According to r2SCAN, tetragonal InSr2O3F (space group P4/nmm) has an electron density-of-states effective mass of 0.38 mₑ, a conduction-band effective DOS at 300 K of 5.9e+18 cm⁻³, a gap to the next-higher conduction band of 0.54 eV, a hole effective mass of 0.87 mₑ, a hole density-of-states effective mass of 2.4 mₑ and a VB effective density of states at 300 K of 9.4e+19 cm⁻³. According to r2SCAN, cubic calcium magnesium silicide (space group F-43m) has an electron density-of-states effective mass of 0.96 mₑ, a conduction-band effective DOS at 300 K of 2.4e+19 cm⁻³, a gap to the next-higher conduction band of 1.55 eV, a hole effective mass of 1.3 mₑ, a hole density-of-states effective mass of 8.3 mₑ and a VB effective density of states at 300 K of 6e+20 cm⁻³. At the r2SCAN level, monoclinic NpLiF4 (space group C2/c) shows an electron density-of-states effective mass of 35 mₑ, a conduction-band effective DOS at 300 K of 5.1e+21 cm⁻³, an energy of the next same-spin conduction band above the lowest conduction band of 0.04 eV and a splitting between the top valence band and the next same-spin band of 0.00 eV. According to r2SCAN, PbSnTeO6 (space group P-31c) has an electron density-of-states effective mass of 0.45 mₑ, a conduction-band effective DOS at 300 K of 7.6e+18 cm⁻³, a gap to the next-higher conduction band of 0.81 eV, a hole effective mass of 0.73 mₑ, a hole density-of-states effective mass of 1.2 mₑ and a VB effective density of states at 300 K of 3.1e+19 cm⁻³. At the r2SCAN+rVV10 level, C9H11N3S2 (space group P-1) shows an electron density-of-states effective mass of 1.8 mₑ, a conduction-band effective DOS at 300 K of 6.1e+19 cm⁻³, a gap to the next-higher conduction band of 0.30 eV, a hole effective mass of 9.2 mₑ, a hole density-of-states effective mass of 8.6 mₑ and a VB effective density of states at 300 K of 6.3e+20 cm⁻³. According to r2SCAN, monoclinic Na8P2S (space group C2/m) has an electron density-of-states effective mass of 0.18 mₑ, a conduction-band effective DOS at 300 K of 1.8e+18 cm⁻³, a gap to the next-higher conduction band of 1.77 eV, a hole effective mass of 1.0 mₑ, a hole density-of-states effective mass of 2.2 mₑ and a VB effective density of states at 300 K of 7.9e+19 cm⁻³. According to r2SCAN, Tl2ZnSnF6 (space group R-3) has an electron density-of-states effective mass of 2.5 mₑ, a conduction-band effective DOS at 300 K of 1e+20 cm⁻³, a gap to the next-higher conduction band of 0.78 eV, a hole effective mass of 1.7 mₑ, a hole density-of-states effective mass of 5.5 mₑ and a VB effective density of states at 300 K of 3.2e+20 cm⁻³. At the r2SCAN level, AgNb(AsO4)2 (space group P-3m1) shows an electron density-of-states effective mass of 1.8 mₑ, a conduction-band effective DOS at 300 K of 5.8e+19 cm⁻³, a gap to the next-higher conduction band of 0.34 eV, a hole effective mass of 4.7 mₑ, a hole density-of-states effective mass of 10 mₑ and a VB effective density of states at 300 K of 8.1e+20 cm⁻³. At the r2SCAN+rVV10 level, TlCdTeCl (space group P3m1) shows an electron density-of-states effective mass of 0.32 mₑ, a conduction-band effective DOS at 300 K of 4.6e+18 cm⁻³, a gap to the next-higher conduction band of 2.04 eV, a hole effective mass of 1.1 mₑ, a hole density-of-states effective mass of 2.6 mₑ and a VB effective density of states at 300 K of 1e+20 cm⁻³. According to r2SCAN+rVV10, monoclinic C6H9N2O5P (space group Cc) has an electron density-of-states effective mass of 8.2 mₑ, a conduction-band effective DOS at 300 K of 5.9e+20 cm⁻³, a gap to the next-higher conduction band of 0.00 eV, a hole effective mass of 12 mₑ, a hole density-of-states effective mass of 13 mₑ and a VB effective density of states at 300 K of 1.1e+21 cm⁻³. At the r2SCAN level, YAuOSe (space group Cmme) shows an electron density-of-states effective mass of 1.3 mₑ, a conduction-band effective DOS at 300 K of 3.8e+19 cm⁻³, a gap to the next-higher conduction band of 0.72 eV, a hole effective mass of 0.35 mₑ, a hole density-of-states effective mass of 1.7 mₑ and a VB effective density of states at 300 K of 5.6e+19 cm⁻³. According to r2SCAN+U, triclinic Cr2CuO6 (space group P-1) has an electron density-of-states effective mass of 3.8 mₑ, a conduction-band effective DOS at 300 K of 1.9e+20 cm⁻³, an energy of the next same-spin conduction band above the lowest conduction band of 0.32 eV, a ΔE from CBM to opposite-spin CBM of 1.11 eV, a hole effective mass of 1.6 mₑ and a hole density-of-states effective mass of 1.9 mₑ. According to r2SCAN, elpasolite InLiK2F6 has an electron density-of-states effective mass of 0.70 mₑ, a conduction-band effective DOS at 300 K of 1.5e+19 cm⁻³, a gap to the next-higher conduction band of 3.86 eV, a hole effective mass of 6.5 mₑ, a hole density-of-states effective mass of 26 mₑ and a VB effective density of states at 300 K of 3.4e+21 cm⁻³. According to r2SCAN, RbLiTiS3 (space group C2/c) has an electron density-of-states effective mass of 2.0 mₑ, a conduction-band effective DOS at 300 K of 7e+19 cm⁻³, a gap to the next-higher conduction band of 0.57 eV, a hole effective mass of 0.95 mₑ, a hole density-of-states effective mass of 1.7 mₑ and a VB effective density of states at 300 K of 5.7e+19 cm⁻³. At the r2SCAN+U level, triclinic MgV4O20P4 (space group P-1) shows an electron density-of-states effective mass of 4.1 mₑ, a conduction-band effective DOS at 300 K of 2.1e+20 cm⁻³, an energy of the next same-spin conduction band above the lowest conduction band of 0.01 eV, a ΔE from CBM to opposite-spin CBM of 0.15 eV, a hole effective mass of 21 mₑ and a hole density-of-states effective mass of 12 mₑ. At the r2SCAN level, monoclinic Ir3Ba2SbO12 (space group C2) shows an electron density-of-states effective mass of 1.3 mₑ, a conduction-band effective DOS at 300 K of 3.9e+19 cm⁻³, an energy of the next same-spin conduction band above the lowest conduction band of 0.19 eV, a hole effective mass of 6.9 mₑ, a hole density-of-states effective mass of 11 mₑ and a VB effective density of states at 300 K of 9.1e+20 cm⁻³.